Simulation summary

GaAl3AsSb3 in Amm2, at 2 gigapascals; PBE0; theoretical electronic band gap 1.3 eV
Ag2CdSnSeS3 in Cm; r²SCAN + SOC (remark: The undoped crystal's own electrons and holes change the coefficient by 10 μV/K or more up to 10¹⁸ per cm³ at 600 K and up to 10¹⁹ at 900 K, and the second set's often at heavier doping and lower temperature too. Those values, of which some even have their sign reversed, hang on the gap, and on giving electrons and holes the same relaxation time. r2SCAN usually makes a gap too narrow. HSE06 gives these bands a gap of 1.14 eV); undoped electrical conductivity over relaxation time along the third principal axis at 300 K 5.9e-05 ×10¹⁸ per Ω m s; undoped electrical conductivity over relaxation time along the third principal axis at 600 K 0.028 ×10¹⁸ per Ω m s; undoped electrical conductivity over relaxation time along the third principal axis at 900 K 0.28 ×10¹⁸ per Ω m s